Simulation summary

When Ti3CN2 (P-3m1) is calculated with PBE, the volume of the unit cell (6 atoms) is 58.73 Å³.
When yttrium oxyselenide (P-3m1) is calculated with r2SCAN, the volume of the unit cell is 86.54 Å³ and the number of formula units Z is 1.
We ran r2SCAN+rVV10 on Cs3Er2YS6 (C2/m) and found that its volume of the unit cell is 676.3 Å³, its number of formula units Z is 2 and its volume per atom is 28.18 Å³.
We ran MACE-MPA-0 (machine-learned potential) on MnP-type platinum monogermanide (Pnma) and found that its volume of the unit cell (8 atoms) is 134.2 Å³ and its volume per atom is 16.78 Å³.
We ran HSE06+D3 on magnesium indium selenide (R-3m) and found that its volume of the unit cell (hexagonal axes) is 547.1 Å³ and its number of formula units Z is 3.
When Sr2MgBN3 (P4/mmm) is calculated with r2SCAN, the volume of the unit cell is 111.3 Å³ and the number of atoms in the cell is 7.
When BaSrAl4O8 (P1) is calculated with PBEsol, the volume of the unit cell is 200.0 Å³, the number of formula units Z is 1 and the volume per atom is 14.28 Å³.
We ran r2SCAN on MnVO4 (P2/c) and found that its volume of the unit cell is 113.3 Å³ and its number of atoms in the cell is 12.
When NaZr2AsTe2 (R-3m) is calculated with MACE-MPA-0 (machine-learned potential), the volume of the unit cell (hexagonal axes, 18 atoms) is 458.2 Å³.
When Ag2AlBS4 (I-4) is calculated with r2SCAN, the volume of the unit cell is 298.2 Å³, the number of atoms in the cell is 16 and the volume per atom is 18.64 Å³.
When Li7V2F11 (C2/m) is calculated with r2SCAN+U, the volume of the unit cell is 381.2 Å³ and the number of atoms in the cell is 40.
When Ni2AlGa (P4/mmm) is calculated with HSE12, the volume of the unit cell is 47.15 Å³ and the number of atoms in the cell is 4.
We ran PET-OMat-S (machine-learned potential) on Co2NiSiO4 (Fmm2) and found that its volume of the unit cell is 369.0 Å³, its number of formula units Z is 4 and its volume per atom is 11.53 Å³.
We ran PBEsol on lithium orthothiophosphate (I-43m) and found that its volume of the unit cell is 272.6 Å³, its number of formula units Z is 2 and its volume per atom is 17.03 Å³.
When Sc2AsS (P63/mmc) is calculated with PBEsol, the volume of the unit cell is 149.8 Å³, the number of atoms in the cell is 8 and the volume per atom is 18.73 Å³.
We ran r2SCAN+rVV10 on N2O (Pnma) and found that its volume of the unit cell (12 atoms) is 173.9 Å³ and its volume per atom is 14.49 Å³.
When Hf5In (Cmmm) is calculated with MACE-MPA-0 (machine-learned potential), the volume of the unit cell is 264.7 Å³ and the number of atoms in the cell is 12.
When Ca2ZrO4 (I4/mmm) is calculated with vdW-DF, the volume of the unit cell (14 atoms) is 209.9 Å³.
When o-lithium manganese(III) oxide is calculated with r2SCAN+U, the volume of the unit cell is 73.68 Å³ and the number of atoms in the cell is 8.
We ran r2SCAN+rVV10 on C5H3NOS (P21/c) and found that its volume of the unit cell (44 atoms) is 532.8 Å³.
We ran MS-B86bl on Ta2Ni4Al3Ge3 (I4/mmm) and found that its volume of the unit cell (24 atoms) is 322.4 Å³.
When (CNCl)2(C2Cl4) (P-1) is calculated with r2SCAN+rVV10, the volume of the unit cell (12 atoms) is 267.2 Å³ and the volume per atom is 22.27 Å³.
When RuNi2Ga (Fm-3m) is calculated with PBE, the volume of the unit cell (Z = 4) is 201.2 Å³.
When cubic Laves phase Au2Na is calculated with PBEsol, the volume of the unit cell (24 atoms) is 484.8 Å³ and the volume per atom is 20.20 Å³.
We ran r2SCAN on In7AlN8 (Cm) and found that its volume of the unit cell is 475.2 Å³ and its number of atoms in the cell is 32.
We ran PBEsol on Y3Ru2Al (P4/mmm) and found that its volume of the unit cell is 121.8 Å³, its number of formula units Z is 1 and its volume per atom is 20.30 Å³.
We ran PBEsol on FrRbKNaOBr2 (Imm2) and found that its volume of the unit cell is 446.1 Å³ and its number of atoms in the cell is 14.
We ran rVV10 on fcc metallic lithium and found that its volume of the unit cell is 78.43 Å³ and its number of atoms in the cell is 4.
When V6IrAl (Pm-3) is calculated with PBEsol, the volume of the unit cell is 106.0 Å³ and the number of formula units Z is 1.
We ran LDA on TaIr2Cu (I4/mmm) and found that its volume of the unit cell is 112.7 Å³ and its number of atoms in the cell is 8.
When cubic double perovskite BYNO is calculated with r2SCAN, the volume of the unit cell (Z = 4) is 605.6 Å³ and the volume per atom is 15.14 Å³.
When Ba2Zn2SiSn (P-6m2) is calculated with HSE06, the volume of the unit cell is 177.8 Å³ and the number of formula units Z is 1.